TaW₆ (space group I4/mmm, #139); GFN1-xTB (tight binding); unit cell volume 235.0 Å³; number of atoms in the cell 14
CsSi₂BO₆ (space group Cc, #9); r2SCAN; unit cell volume 641.2 Å³; number of atoms in the cell 40
L12 PtAu₃ (space group Pm3̄m, #221); PET-OMAD-S (machine-learned potential); cell volume (4 atoms) 65.49 Å³; volume per atom 16.37 Å³
PtPd₄Au₄ (space group I4/mmm, #139); EAM (force field); unit cell volume (Z = 2) 283.1 Å³